Computed values

amorphous Si87Mg13 oxynitride with 43% N by r²SCAN+rVV10 (remark: a learned potential made the glass) -> dens. 2.719 g/cm³, elastic modulus (E) 144 GPa, average cation coordination 4.05, mean nearest-neighbour bond distance 1.740 angstrom, formation energy E_f -2.06 eV per atom